First-principles data

rVV10 gives trigonal BiSF [P3m1, trigonal] a unit cell volume of 63.02 Å³ and a number of formula units Z of 1.

r²SCAN+D4 predicts that tetragonal LiI [I4/mmm, tetragonal] has a unit cell volume of 1654 Å³ and a number of formula units Z of 30.

rev-vdW-DF2 predicts that monoclinic CaAgTeCl [C2/m, monoclinic] has a unit cell volume (16 atoms) of 420.3 Å³.

vdW-DF-cx gives lacunar spinel GaV4S8 [F-43m, cubic] a unit cell volume (52 atoms) of 868.9 Å³.

DFT-r2SCAN gives tetragonal PaNiC2 [P4/nmm, tetragonal] a unit cell volume of 92.88 Å³ and a number of formula units Z of 2.

DFT (LDA) predicts that tetragonal CaLiGa3 [I-4m2, tetragonal] has a unit cell volume of 182.8 Å³ and a number of formula units Z of 2.

PET-OMATPES (a learned potential that was trained on r²SCAN), at its own relaxed structure and not DFT's predicts that tetragonal YAg2 [I4/mmm, tetragonal] has a unit cell volume (Z = 2) of 127.5 Å³.

r²SCAN+D4 predicts that ZnPS3 [C2/m] has a unit cell volume (Z = 4) of 397.4 Å³.